Simulation summary

r2SCAN run on InNi₉Ge₂ [P4/mmm, #123] finished: field gradient Vzz (In) = 1.75 ×10²¹ V/m², field gradient's asymmetry (In) = 0.00, quadrupole coupling size (In) = 32.7 MHz, highest NQR line (In) = 5.45 MHz, field gradient Vzz (Ge) = -0.64 ×10²¹ V/m², field gradient's asymmetry (Ge) = 0.00
r2SCAN run on RhFeScSi₂ [I4̄m2, #119] finished: field gradient Vzz (Sc) = -2.04 ×10²¹ V/m², field gradient's asymmetry (Sc) = 0.04, quadrupole coupling size (Sc) = 10.9 MHz, highest NQR line (Sc) = 2.33 MHz, field gradient Vzz (Fe) = 3.07 ×10²¹ V/m², field gradient's asymmetry (Fe) = 0.09
r2SCAN run on GaZn₄Ag₂ [C2/m, #12] finished: field gradient Vzz (Zn) = 3.43 ×10²¹ V/m², field gradient's asymmetry (Zn) = 0.17, quadrupole coupling size (Zn) = 10.1 MHz, highest NQR line (Zn) = 3.02 MHz, field gradient Vzz (Ga) = -3.74 ×10²¹ V/m², field gradient's asymmetry (Ga) = 0.98
r2SCAN+rVV10 run on Nb₂TaTe₄S₂ [P3m1, #156] finished: field gradient Vzz (Ta) = -12.8 ×10²¹ V/m², field gradient's asymmetry (Ta) = 0.00, quadrupole coupling size (Ta) = 984 MHz, highest NQR line (Ta) = 211 MHz
r2SCAN run on Ba₂HF₁₀P [P1̄, #2] finished: field gradient Vzz (H) = 0.84 ×10²¹ V/m², field gradient's asymmetry (H) = 0.14, quadrupole coupling size (H) = 0.058 MHz, highest NQR line (H) = 0.046 MHz
r2SCAN+U run on Bi2CuO4 [I4/mmm] finished: field gradient Vzz (Bi) = -5.68 ×10²¹ V/m², field gradient's asymmetry (Bi) = 0.00, quadrupole coupling size (Bi) = 57.9 MHz, highest NQR line (Bi) = 9.65 MHz, field gradient Vzz (Cu) = -5.02 ×10²¹ V/m², field gradient's asymmetry (Cu) = 0.00
r2SCAN run on Na4AgTeO6 [C2/c] finished: field gradient Vzz (Ag) = -5.41 ×10²¹ V/m², field gradient's asymmetry (Ag) = 0.54, field gradient Vzz (Te) = 8.09 ×10²¹ V/m², field gradient's asymmetry (Te) = 0.24
r2SCAN run on GaPd₂Sr₂ [Immm, #71] finished: field gradient Vzz (Sr) = -5.70 ×10²¹ V/m², field gradient's asymmetry (Sr) = 0.49, quadrupole coupling size (Sr) = 42.0 MHz, highest NQR line (Sr) = 6.87 MHz, field gradient Vzz (Pd) = -9.44 ×10²¹ V/m², field gradient's asymmetry (Pd) = 0.80
r2SCAN run on TaTlRb₂O₄ [I4̄, #82] finished: field gradient Vzz (Tl) = 22.5 ×10²¹ V/m², field gradient's asymmetry (Tl) = 0.00, field gradient Vzz (Ta) = 1.11 ×10²¹ V/m², field gradient's asymmetry (Ta) = 0.00, quadrupole coupling size (Ta) = 85.4 MHz, highest NQR line (Ta) = 18.3 MHz
r2SCAN run on Al₂Pd₆B [Fm3̄m, #225] finished: field gradient Vzz (Pd) = -3.74 ×10²¹ V/m², field gradient's asymmetry (Pd) = 0.00, quadrupole coupling size (Pd) = 59.7 MHz, highest NQR line (Pd) = 17.9 MHz, field gradient Vzz (Al) = 0.00 ×10²¹ V/m², field gradient Vzz (B) = 0.00 ×10²¹ V/m²
r2SCAN run on InIrSm [P6̄2m, #189] finished: field gradient Vzz (In) = 3.94 ×10²¹ V/m², field gradient's asymmetry (In) = 0.46, quadrupole coupling size (In) = 73.6 MHz, highest NQR line (In) = 12.1 MHz
r2SCAN run on GaRuSr₂N [P4/mmm, #123] finished: field gradient Vzz (Sr) = -8.80 ×10²¹ V/m², field gradient's asymmetry (Sr) = 0.49, quadrupole coupling size (Sr) = 64.9 MHz, highest NQR line (Sr) = 10.6 MHz, field gradient Vzz (Ru) = -18.2 ×10²¹ V/m², field gradient's asymmetry (Ru) = 0.00
r2SCAN+U run on Cu₂La₂O₅ [C2/m, #12] finished: field gradient Vzz (La) = -7.88 ×10²¹ V/m², field gradient's asymmetry (La) = 0.71, quadrupole coupling size (La) = 39.3 MHz, highest NQR line (La) = 7.96 MHz, field gradient Vzz (Cu) = 4.03 ×10²¹ V/m², field gradient's asymmetry (Cu) = 0.88
r2SCAN run on Sr2Au3As [Fmmm] finished: field gradient Vzz (As) = -12.9 ×10²¹ V/m², field gradient's asymmetry (As) = 0.05, quadrupole coupling size (As) = 96.8 MHz, highest NQR line (As) = 48.4 MHz
r2SCAN run on Ni₁₅Fe₄Ge [P4/mmm, #123] finished: field gradient Vzz (Ge) = 0.61 ×10²¹ V/m², field gradient's asymmetry (Ge) = 0.00, quadrupole coupling size (Ge) = 2.90 MHz, highest NQR line (Ge) = 0.484 MHz
r2SCAN run on La3Ta2N6 [I4/mmm] finished: field gradient Vzz (Ta) = 37.8 ×10²¹ V/m², field gradient's asymmetry (Ta) = 0.00, quadrupole coupling size (Ta) = 2897 MHz, highest NQR line (Ta) = 621 MHz
r2SCAN run on Au₃Ba₈N [C222, #21] finished: field gradient Vzz (N) = -0.09 ×10²¹ V/m², field gradient's asymmetry (N) = 0.90, quadrupole coupling size (N) = 0.043 MHz, highest NQR line (N) = 0.042 MHz
r2SCAN+rVV10 run on YTlK₂Cl₆ [P2₁/c, #14] finished: field gradient Vzz (K) = 1.16 ×10²¹ V/m², field gradient's asymmetry (K) = 0.74, quadrupole coupling size (K) = 1.70 MHz, highest NQR line (K) = 0.922 MHz, field gradient Vzz (Tl) = -4.64 ×10²¹ V/m², field gradient's asymmetry (Tl) = 0.63
r2SCAN run on InPd₈Nb₂ [C2/m, #12] finished: field gradient Vzz (Nb) = 1.94 ×10²¹ V/m², field gradient's asymmetry (Nb) = 0.34, quadrupole coupling size (Nb) = 15.0 MHz, highest NQR line (Nb) = 2.48 MHz, field gradient Vzz (In) = -5.81 ×10²¹ V/m², field gradient's asymmetry (In) = 0.06
r2SCAN+rVV10 run on CdRb₂P₂Se₆ [P2₁/c, #14] finished: field gradient Vzz (P) = 0.50 ×10²¹ V/m², field gradient's asymmetry (P) = 0.80
r2SCAN+U run on Ni₉Zn₂O₁₃ [C2/m, #12] finished: field gradient Vzz (Zn) = 5.91 ×10²¹ V/m², field gradient's asymmetry (Zn) = 0.40, quadrupole coupling size (Zn) = 17.4 MHz, highest NQR line (Zn) = 5.08 MHz
r2SCAN run on CuCoZr₄P₂ [Pm, #6] finished: field gradient Vzz (Co) = -2.52 ×10²¹ V/m², field gradient's asymmetry (Co) = 0.51, quadrupole coupling size (Co) = 25.6 MHz, highest NQR line (Co) = 5.34 MHz, field gradient Vzz (Cu) = 3.13 ×10²¹ V/m², field gradient's asymmetry (Cu) = 0.60
r2SCAN run on Fe₂HoSi₂ [I4/mmm, #139] finished: field gradient Vzz (Fe) = -0.90 ×10²¹ V/m², field gradient's asymmetry (Fe) = 0.00, field gradient Vzz (Si) = 1.36 ×10²¹ V/m², field gradient's asymmetry (Si) = 0.00
r2SCAN+rVV10 run on W₃Te₄ [R3̄, #148] finished: field gradient Vzz (W) = 9.57 ×10²¹ V/m², field gradient's asymmetry (W) = 0.40
r2SCAN run on Al₂IrNiMn₄ [P4̄m2, #115] finished: field gradient Vzz (Ni) = 1.22 ×10²¹ V/m², field gradient's asymmetry (Ni) = 0.00, quadrupole coupling size (Ni) = 4.79 MHz, highest NQR line (Ni) = 2.40 MHz, field gradient Vzz (Al) = 0.87 ×10²¹ V/m², field gradient's asymmetry (Al) = 0.64
r2SCAN run on GdMoB4 [Pbam] finished: field gradient Vzz (Gd) = -7.70 ×10²¹ V/m², field gradient's asymmetry (Gd) = 0.53, quadrupole coupling size (Gd) = 237 MHz, highest NQR line (Gd) = 124 MHz, field gradient Vzz (Mo) = -2.62 ×10²¹ V/m², field gradient's asymmetry (Mo) = 0.39
r2SCAN+rVV10 run on AcCsSiSe₄ [P2₁/m, #11] finished: field gradient Vzz (Si) = -1.10 ×10²¹ V/m², field gradient's asymmetry (Si) = 0.73
r2SCAN run on Zr3AgGa3 [C2/m] finished: field gradient Vzz (Ag) = 5.41 ×10²¹ V/m², field gradient's asymmetry (Ag) = 0.96
r2SCAN+U run on LiFeVP₄O₁₄ [P1, #1] finished: field gradient Vzz (Li) = 0.152 ×10²¹ V/m², field gradient's asymmetry (Li) = 0.44, quadrupole coupling size (Li) = 0.147 MHz, highest NQR line (Li) = 0.076 MHz, field gradient Vzz (Fe) = 2.93 ×10²¹ V/m², field gradient's asymmetry (Fe) = 0.98
r2SCAN run on Au₈Mg₂Y [C2/m, #12] finished: field gradient Vzz (Y) = -1.08 ×10²¹ V/m², field gradient's asymmetry (Y) = 0.84, field gradient Vzz (Mg) = 0.53 ×10²¹ V/m², field gradient's asymmetry (Mg) = 0.45, quadrupole coupling size (Mg) = 2.53 MHz, highest NQR line (Mg) = 0.733 MHz
r2SCAN run on Zr6SiAs2 [P-62m] finished: field gradient Vzz (Si) = -2.58 ×10²¹ V/m², field gradient's asymmetry (Si) = 0.00, field gradient Vzz (As) = 2.52 ×10²¹ V/m², field gradient's asymmetry (As) = 0.00, quadrupole coupling size (As) = 18.9 MHz, highest NQR line (As) = 9.46 MHz
r2SCAN+rVV10 run on Tl2SeBr2Cl4 [I4/m] finished: field gradient Vzz (Tl) = 2.24 ×10²¹ V/m², field gradient's asymmetry (Tl) = 0.00, field gradient Vzz (Se) = -7.22 ×10²¹ V/m², field gradient's asymmetry (Se) = 0.00, field gradient Vzz (Br) = 42.5 ×10²¹ V/m², field gradient's asymmetry (Br) = 0.00